Simulation summary

Crystal & Symmetry & Case & Theory & Result \\
\hline
tetragonal SnSr$_{4}$Te$_{5}$ & I4, #79 & - & r2SCAN+rVV10 & occupied Te 5p band centre relative to the VBM -1.61 eV \\
Au5NiBi & P4/mmm & - & PET-OMat-S (machine-learned potential) & Hill shear modulus 21.68 GPa; VRH Young's modulus 60.60 GPa; elastic stiffness c11 116.7 GPa; elastic stiffness c12 90.09 GPa; elastic stiffness c13 85.53 GPa; elastic stiffness c33 136.4 GPa \\
triclinic BaCuSe$_{2}$O$_{8}$ & P-1, #2 & - & r2SCAN+U & magnetic moment 0.1 μ_B/atom \\
Zn2TeSe & P3m1 & F on Te's site, in the growth that favours it most & r2SCAN+rVV10 with HSE06 band edges & defect formation energy at the valence band maximum (q = +1) 0.36 eV; defect formation energy at the valence band maximum (q = -1) 2.73 eV; defect formation energy at the valence band maximum (q = -2) 5.09 eV \\
tetragonal Ni$_{2}$Ru$_{2}$Mo & I4mm, #107 & sheared by +3% between the [001] and [110] axes & PBEsol & frequency of the lowest Γ-point optical mode (negative values denote imaginary frequencies) 113.2 cm^-1 \\
orthorhombic Ag$_{2}$PSe$_{4}$ & Cmcm, #63 & - & HSE06 & calculated band gap E$_{g}$ 0.0 eV \\
monoclinic CuCo$_{3}$P$_{4}$O$_{16}$ & Pm, #6 & - & r²SCAN & ΔE$_{hull}$ 57 meV atom⁻¹; cohesive energy E$_{c}$ 4.98 eV/atom; volumetric mass density 3.79 g/cc \\
hexagonal ZnNb$_{2}$C & P6$_{3}$/mmc, #194 & (10-10) plane strained biaxially by +1% & WC & DOS within ~0.2 eV of E$_{F}$ 0.383 states/eV per atom; total energy per atom referenced to zero strain 2.760 meV atom⁻¹; half-trace of the in-plane stress tensor (compression negative) 3.083 GPa \\
tetragonal BiZr$_{2}$Hf & I-4, #82 & - & r²SCAN & avg. Bader vol. (Hf) 22.6 Å^3; avg. Bader vol. (Zr) 20.2 Å^3; avg. Bader vol. (Bi) 32.2 Å^3 \\
BiSb3Te6 & Cm & Sb on Bi's site, in the growth that favours it most & r2SCAN+rVV10 with HSE06 band edges & formation energy for E$_{F}$ in the middle of the band gap -0.06 eV \\
orthorhombic Rh$_{3}$B & Cmcm, #63 & - & r²SCAN & plasma energy 4.80 eV; rms electron group velocity at E$_{F}$ 3.39 ×10⁵ m/s; product of electrical resistivity ρ and carrier mean free path λ 7.92 ×10⁻¹⁶ Ω m²; minimum plasma energy ħω_p 3.82 eV; largest principal plasma frequency 6.20 eV; resistivity scaling figure of merit ρλ for the best axis 5.16 ×10⁻¹⁶ Ω m² \\
tetragonal Bi$_{2}$PdRuZr$_{2}$ & I-42d, #122 & - & r²SCAN & shortest Zr–Ru bond length 2.75 angstrom; shortest Ru–Bi bond length 2.78 angstrom; shortest Pd–Bi bond length 2.80 angstrom \\
tetragonal CuPbSeF & P4/nmm, #129 & - & TASK & directionally averaged hole effective mass (harmonic mean) 1.038 m₀ \\
orthorhombic BeZnTe$_{2}$ & Pmn2$_{1}$, #31 & hole transport & r2SCAN+SOC & thermoelectric power at 600 K and a carrier density of 1e+18 cm⁻³ 534 μV/K; thermoelectric power at 600 K and a carrier density of 1e+19 cm⁻³ 340 μV/K; thermoelectric power at 600 K and a carrier density of 1e+20 cm⁻³ 170 μV/K; thermoelectric power at 600 K and a carrier density of 1e+21 cm⁻³ 52 μV/K \\
hexagonal MnTiB$_{4}$ & P6/mmm, #191 & - & r²SCAN & Ti 3d electron count per atom (filled states) 2.9; occupied Ti 3d band centre relative to E$_{F}$ -3.48 eV; Mn 3d electron count per atom (filled states) 5.7; occupied Mn 3d band centre relative to E$_{F}$ -3.22 eV; B 2p electron count per atom (filled states) 2.6; occupied B 2p band centre relative to E$_{F}$ -5.73 eV \\
LuSc3In2F14 & Imm2 & - & PBEsol & median of the optical transition energies 8.328 eV \\
NbNi5Pt2 & Pbam & - & r²SCAN & spontaneous magnetization 0.23 T; spin polarization at E$_{F}$ -44 % \\
tetragonal ordered Al$_{2}$CSe$_{0.5}$S$_{0.5}$ & I-4, #82 & Zn$_{\mathrm{Al}}$ center & the study of a defect (r2SCAN, along one configuration coordinate) & full width at half height of the defect luminescence band at room temperature 0.35 eV; defect Huang-Rhys factor S 6.4 \\
tetragonal ZnRh$_{3}$La$_{2}$As$_{4}$ & P-4m2, #115 & - & r²SCAN & EFG tensor eigenvalue V$_{zz}$ for La -2.09 ×10²¹ V/m²; asymmetry parameter of the electric field gradient at La 0.11; unsigned quadrupole coupling constant (QCC) of La 10.4 MHz; highest NQR transition frequency for La 2.23 MHz; EFG tensor eigenvalue V$_{zz}$ for Zn -0.88 ×10²¹ V/m²; asymmetry parameter of the electric field gradient at Zn 0.00 \\
monoclinic ZrSrSiO$_{5}$ & C2/c, #15 & - & r²SCAN & unsigned quadrupole coupling constant (QCC) of Zr 77.8 MHz; highest NQR transition frequency for Zr 22.9 MHz; EFG tensor eigenvalue V$_{zz}$ for Si -0.72 ×10²¹ V/m²; asymmetry parameter of the electric field gradient at Si 0.75 \\
tetragonal CeRbTe$_{4}$ & P4/nbm, #125 & - & r2SCAN+rVV10 & ab-plane hole mass 1.2 m₀ \\
Fe6GaSi & P4/mmm & - & r²SCAN & interband part of Im ε(ω) at a photon energy of 0.5 eV 42; interband part of Im ε(ω) at a photon energy of 0.75 eV 25; interband part of Im ε(ω) at a photon energy of 1 eV 21; interband part of Im ε(ω) at a photon energy of 1.25 eV 20; interband part of Im ε(ω) at a photon energy of 1.5 eV 18; interband part of Im ε(ω) at a photon energy of 2 eV 18 \\
monoclinic Y$_{2}$Se$_{3}$ (yttrium(III) selenide) & P2$_{1}$/m, #11 & - & r2SCAN+rVV10 & formation enthalpy -2.1 eV/atom \\
tetragonal SnAu$_{2}$Gd$_{2}$ & P4/mbm, #127 & - & SevenNet-0 (machine-learned potential) & average volume per atom 25 A^3/atom \\